## FeMn3O4 (C2/m), temperature: 300
self-consistent phonons (a learned potential corrected by r2SCAN+U, on DFT's structure as the potential relaxed it when warm) results
vibrational free energy F_vib at 300 K from SCPH with an r2SCAN+U-corrected potential: 18.5 meV atom⁻¹
vibrational entropy S_vib at 300 K from SCPH with an r2SCAN+U-corrected potential: 182.4 J/(mol K)
SCPH dynamic stabilisation temperature (r2SCAN+U-corrected ML potential): 0.0 K
anharmonicity measure σ without zero-point motion at 300 K from SCPH with an r2SCAN+U-corrected potential: 0.29